Simulation summary

## rubidium pentafluoroaluminate (#123)
r2SCAN+rVV10 results
ρ: 3.46 g/cm3
energy above the convex hull of competing phases: 3 meV/atom
cohesive energy of the solid: 4.78 eV/atom

## Ag1 Cu3 O4 (#148)
DFT-r2SCAN results
ρ: 7.12 g/cm3
energy above the convex hull of competing phases: 123 meV/atom
cohesive energy of the solid: 3.75 eV/atom